First-principles data

crystal & space group & method & result \\
\hline
Pd$_{5}$Pt$_{2}$Au$_{2}$ & P$\bar{1}$ & r2SCAN meta-GGA & worst-axis ρ$_{0λ}$ 11.7 ×10⁻¹⁶ Ω m²; degree of spin polarization of the current 28 % \\
Rb$_{3}$CoBr$_{5}$ & Pnma & r2SCAN+U+rVV10 & calculated E$_{g}$ 3.2 eV \\
Cu$_{7}$As & Fm$\bar{3}$m & r2SCAN meta-GGA & enthalpy of formation 0.1 eV per atom \\
Cs$_{2}$KIn$_{3}$F$_{12}$ & R$\bar{3}$m & r2SCAN meta-GGA & E_above_hull 18 meV per atom; cohesive energy E$_{c}$ 4.04 eV per atom; density 4.20 g/cm3 \\